Calculated properties

rock-salt barium monotelluride, -1.5% uniaxial strain parallel to [110] / HSEsol / calculated band gap 2.13 eV
InGaBr2 [Pmma] / DD-RSH-CAM with spin-orbit coupling / calculated band gap 1.38 eV